First-principles data

- Hf2MnIr (P4/mmm, tetragonal), element: H: r2SCAN mean binding energy of H in the voids 0.26 eV per atom, swelling on filling with H 3.1 %, energy above rivals once filled with H 119 meV per atom, size of the change of volume for each H atom added 2.1 Å³, mean binding energy of the H that fills it 0.26 eV